Simulation summary

Q: What does HSE06 hybrid DFT give for RhPoAt (space group C2/m)?
A: The computed bandgap is 0.18 eV.

Task: estimate the HSE06 hybrid DFT result for hafnium titanium tin sulfide (HfTi2SnS8) (space group P3m1).
Answer: computed bandgap 1.25 eV

Q: What does HSE06 hybrid DFT give for C10H12N8S2Zn (space group C2/c)?
A: The computed bandgap is 5.15 eV.

Q: What does HSE06 hybrid DFT give for CoSb2-type iridium dinitride?
A: The computed bandgap is 1.08 eV.

Q: What does G0W0 with spin-orbit coupling give for Cd3SeS2 (space group Cmc21)?
A: The computed bandgap is 2.17 eV.

Task: estimate the HSE06 hybrid DFT result for Ag3ZrCl7 (space group Cm).
Answer: computed bandgap 3.50 eV

Q: What does HSE06 hybrid DFT give for Nb2Re2Se5Te3 (space group P3m1)?
A: The computed bandgap is 0.00 eV.

Task: estimate the HSE06 hybrid DFT result for barium tin niobium oxide (BaSnNb2O8) (space group C2/m).
Answer: computed bandgap 5.91 eV

Task: estimate the HSE06 hybrid DFT result for K2Ge(IO3)6 (space group R-3).
Answer: computed bandgap 4.53 eV

Q: What does r2SCAN meta-GGA give for Ti3Ni3Pt2 (space group Pmmm)?
A: The computed bandgap is 0.00 eV.

Q: What does r2SCAN+rVV10 give for SiGe3 (space group R3m)?
A: The computed bandgap is 0.67 eV.

Q: What does HSE06 hybrid DFT give for GaSiO3 (space group P-31m) (strained +0.75% in shear between [1-100] and [0001])?
A: The computed bandgap is 5.41 eV.

Task: estimate the r2SCAN+U result for vanadium molybdenum fluoride (VMoF6) (space group R-3).
Answer: computed bandgap 1.61 eV

Q: What does DFT-LDA give for intermetallic CoCu (space group P-6m2) (2 GPa)?
A: The computed bandgap is 0.00 eV.

Q: What does HSE06 hybrid DFT give for HfNi2GeO6 (space group R3)?
A: The computed bandgap is 5.06 eV.

Task: estimate the HSE06 hybrid DFT result for zirconium indium silicide (Zr6InSi) (space group Pm-3).
Answer: computed bandgap 0.00 eV

Task: estimate the DFT-LDA result for scandium yttrium gallium oxide (Sc6YGaO12) (space group R-3).
Answer: computed bandgap 4.26 eV

Q: What does r2SCAN+SOC give for V4C2PS (space group P-6m2)?
A: The computed bandgap is 0.00 eV.

Q: What does HSE06 hybrid DFT give for intermetallic Zr3Au4Sn4 (space group Immm)?
A: The computed bandgap is 0.00 eV.

Q: What does r2SCAN meta-GGA give for TaSiAs (space group P4/nmm)?
A: The computed bandgap is 0.00 eV.

Task: estimate the GW (G0W0 from r2SCAN) result for Sc2P3N7 (space group P-421m).
Answer: computed bandgap 4.75 eV

Task: estimate the HISS result for intermetallic TiOs2Sn (space group Fm-3m) (constrained to the TiOs2Ge lattice) (remark: doubtful).
Answer: computed bandgap 0.83 eV

Task: estimate the HSE06 hybrid DFT result for NiTe6O13 (space group R-3).
Answer: computed bandgap 4.19 eV

Task: estimate the DFT (PBEsol) result for silver thallium telluride (AgTlTe) (space group Pnma).
Answer: computed bandgap 0.47 eV